DFT results

compound & functional & cell volume V [Å³] & number of atoms in the cell & volume per atom [Å³] \\
\hline
layered LiNbO$_2$ & PBEsol & 75.22 & 8 & 9.402 \\